First-principles data

According to r2SCAN meta-GGA, C15 ZrCo₂(100) (No. 227) (a half layer of Zr termination above 2 Co) has a surface relaxation Δz of the outer Zr atoms (relative to the slab center, outward positive) of -0.31 Å.